Formula; Space group; Functional; Result
hexagonal Cs1 I3 Ti1; P63/mmc; r2SCAN+rVV10; "unit cell volume 388.5 Å³; number of atoms in the cell 10; volume per atom 38.85 Å³"
rhombohedral Ca1 Ga1 Ir1 Si1; R3m; PET-OMAD-S (machine-learned potential); "unit cell volume (hexagonal axes) 233.1 Å³; number of formula units Z 3"
rhombohedral C1 N1 Ta1 Ti1; R3m; r2SCAN; unit cell volume (hexagonal axes, 12 atoms) 125.3 Å³
cubic Ta1 W7; Im-3m; r2SCAN; "unit cell volume 257.4 Å³; number of formula units Z 2; volume per atom 16.09 Å³"
monoclinic Co1 Hf2 Ni1 Si4; Pm; HSE06; "unit cell volume 110.2 Å³; number of atoms in the cell 8; volume per atom 13.77 Å³"
NbPtGe; Pnma; r2SCAN; unit cell volume (12 atoms) 192.4 Å³
orthorhombic Nb3 Pt5 Ta1; Imm2; PBEsol; unit cell volume (18 atoms) 287.6 Å³
sanmartinite (ZnWO4); -; HSE06; "unit cell volume 132.6 Å³; number of atoms in the cell 12"
monoclinic As1 Sb5 Sr2; Cm; HISS; "unit cell volume 520.5 Å³; number of formula units Z 2"
CaFeSn3; I4mm; PBEsol; "unit cell volume 235.1 Å³; number of formula units Z 2"
Zn4SSeTe2; P3m1; PBE; "unit cell volume 205.2 Å³; number of atoms in the cell 8"
spinel CdIn2S4; -; PET-MAD-S 1.6 (machine-learned potential); unit cell volume (Z = 8) 1297 Å³